DFT results

Calculations on Ba5Ho8Mn4O21 (I4/m) with r²SCAN+U yield a largest spin moment within a sphere without 4f moments of 3.96 μB and a best other order less best altermagnet of -0.8 meV per magnetic atom.

Calculations on orthorhombic O7 Pr3 Ru1 (Amm2, no. 38) with r²SCAN yield a largest spin moment within a sphere without 4f moments of 1.53 μB and a best other order less best altermagnet of -6.8 meV per magnetic atom.